First-principles data

Q: What does DFT (r2SCAN) give for V₂Pd₅Pt (Pbam)?
A: The computed energy band gap is 0.00 eV.

Task: estimate the DFT (r2SCAN) result for the (101) surface of AgCu4 (P4/nmm) (10.7 Å film).
Answer: computed energy band gap 0.00 eV

Q: What does DFT (r2SCAN) give for Hf4Pt2In5 (P2/m) (-0.75% biaxial strain in the (001) plane)?
A: The computed energy band gap is 0.00 eV.

Q: What does DFT (r2SCAN) give for In₂Cu₂BiSb (P4̄m2) (P = 1 GPa)?
A: The computed energy band gap is 0.00 eV.